Computed values

compound & space group & case & method & remark & result \\
\hline
Ca3Mg4Ga4 & Immm & - & DFT (r2SCAN) & - & interband ε2 (0.5 eV) 46; interband ε2 (0.75 eV) 35; interband ε2 (1 eV) 22; interband ε2 (1.25 eV) 14; interband ε2 (1.5 eV) 17; interband ε2 (2 eV) 30 \\
La6CO2N3 & C2/m & - & DFT (r2SCAN) & - & bulk modulus 124 GPa \\
tetragonal Mg$_{4}$TaRh$_{5}$ & P4/mmm, no. 123 & - & DFT (r2SCAN) & - & colour CIELAB (L*) 77; colour CIELAB (a*) -1; colour CIELAB (b*) 4; colour CIELAB (C*) 4 \\
CuCd2F5 & Cmcm & - & r2SCAN0 & - & theoretical least direct gap 2.75 eV; density 5.20 g/cm³; energy above competing phases 232 meV/atom \\
rhombohedral Mn$_{3}$GeCl$_{8}$ & R$\bar{3}$m, no. 166 & - & r2SCAN+U+rVV10 & - & distance to the next valence band of its spin 0.08 eV \\
α-ferrous sulfate & - & - & hybrid DFT (HSE06) & - & electronic permittivity 2.84; refractive index 1.69; birefringence 0.016; reflectance below the gap 0.065; electronic polarisability 6.34 Å³ per formula unit \\
HZO (HfZrO$_{4}$) & Pc, no. 7 & complex of a Ga dopant on a Hf site and a Ti dopant on a Hf site (Ga$_\text{Hf}$–Ti$_\text{Hf}$), an ordered alloy & hybrid DFT (HSE06) & the host may rearrange around Ga_Hf–Ti_Hf(+1) & net spin moment (charge +1) 2 μB \\
rhombohedral Fe$_{2}$InTaO$_{6}$ & R3, no. 146 & - & DFT-LDA & - & density of states within about 0.2 eV of the Fermi level 1.338 states/eV per atom; spin polarisation near the Fermi level 1.65 %; largest spin moment on one atom 3.400 μB \\
hexagonal Ti$_{2}$AlC (0001) on an orthorhombic MoO$_{3}$ (100) substrate & - & - & r2SCAN+rVV10 with HSE06 band edges & this method failed a lab check: a barrier's change between two metals on one substrate & electron barrier 0.185 eV; hole barrier 3.02 eV \\
monoclinic InGa$_{2}$Te$_{3}$ & C2/m, no. 12 & - & hybrid DFT (HSE06) & - & theoretical band gap 1.6 eV \\
hexagonal ZrHf$_{2}$B$_{6}$ & P6/mmm, no. 191 & - & DFT-LDA & doubtful: it includes the strain energy of another functional's geometry & formation energy -1.2 eV/atom \\
monoclinic vanadium dioxyfluoride (VO$_{2}$F) & Cc, no. 9 & - & DFT (r2SCAN) & - & hole mass (at 17° from a) 2.2 m_e; hole mass (at 17° from the normal to the ab plane) 7.2 m_e; hole mass (along b) 9.7 m_e \\